First-principles data

At the DFT-LDA level, ZrTiCuIn [P4mm] shows a density of states within about 0.2 eV of the Fermi energy of 0.870 states/eV per atom.

According to rev-vdW-DF2, orthorhombic Pt4WHf [Pmmm, #47] has a density of states within about 0.2 eV of the Fermi energy of 0.516 states/eV per atom.